Computed values

* fluorite-type PtIn₂(110) with a rutile RuO₂(100) overlayer: r²SCAN+rVV10 work of separation 1.70 J/m², shortest distance across 2.09 Å, contact potential 1.31 eV